We ran r2SCAN+U on trigonal Ni$_3$Fe$_2$TeO$_9$ (P3c1, #158) and found that its bulk modulus is 187 GPa.
We ran DFT-HSE06 on Zr substituting for Bi in Cs2LiBiCl6 (Fm-3m) (1 in 4) and found that its calculated widest gap near the Fermi level is 3.248 eV, its calculated gap between filled and empty levels is 1.355 eV, its net spin moment of the cell is 1 μB and its largest spin moment on one atom is 0.719 μB.
When electrons as charge carriers in tetragonal NaAlGe (P4/nmm, #129) is calculated with HSE06+SOC, the Seebeck coefficient at 600 K (doping 1e+18 per cm³) is 49 μV/K, the Seebeck coefficient at 600 K (doping 1e+19 per cm³) is 48 μV/K, the Seebeck coefficient at 600 K (doping 1e+20 per cm³) is 35 μV/K and the Seebeck coefficient at 600 K (doping 1e+21 per cm³) is -51 μV/K.
When orthorhombic Ni$_5$O$_8$ (Imm2, #44) is calculated with Boltzmann equation in r2SCAN+U, the share of the lattice thermal conductivity that is tunnelling between modes at 300 K by the Boltzmann equation in r2SCAN+U is 2.97 % and the mean width of the phonons, as a share of their frequency, in r2SCAN+U at 300 K is 1.3 %.